Pt₂Mo (space group Immm) was studied in PET-MAD-S 1.6 (machine-learned potential), where its unit cell volume (Z = 2) equals 90.86 Å³.